BiSbTe$_{3}$ (P2/m) | r2SCAN+rVV10 | total magnetic moment per atom: 0.00 μB per atom
Cl$_{6}$TlU (C2/m) | r2SCAN+rVV10 | total magnetic moment per atom: 0.00 μB per atom
Gd$_{2}$O$_{7}$Zr$_{2}$ (C2/m) | r²SCAN | total magnetic moment per atom: 0.00 μB per atom
Ce2Ru2In3 (Pnma) | r²SCAN | total magnetic moment per atom: 0.00 μB per atom